DFT results

CuSnGe2O6 [R3] | rVV10 | unit cell volume (hexagonal axes, 30 atoms): 362.8 Å³
GeMnTe2 [P4/mmm, tetragonal] | r²SCAN+rVV10 | conventional cell volume (Z = 1): 100.7 Å³